DFT results

GGA-PBEsol gives rhombohedral Y2CH (R-3m) a conventional cell volume (hexagonal axes) of 187.8 Å³, a number of atoms in the cell of 12 and a volume per atom of 15.65 Å³.
r2SCAN meta-GGA gives Zn2InGaO5 (P63/mmc) a volume of the conventional unit cell of 211.0 Å³, a number of atoms in the cell of 18 and a volume per atom of 11.72 Å³.